First-principles data

Ca2Cu(AsO4)2·2H2O (space group P2_1/c)
functional: r²SCAN
effective density of states in the valence band at 300 K: 7e+20 per cm³
ΔE to next VB (same spin): 0.00 eV
depth of the opposite-spin valence-band top below the VBM: 0.29 eV